Computed values

## Li2ReBr4Cl2 (P-1)
rVV10 results
remark: not the ground state; doubtful
direction-averaged hole mass mh (harmonic mean): 1.915 m_e